Calculated properties

VASP (PBEsol, Makov-Payne) gives O_3c with Sn and Nb neighbors in HfO$_2$ (Δμ(O) = −3 eV) (remark: Fermi level 2 eV below the conduction edge) a formation energy of -0.0938 eV.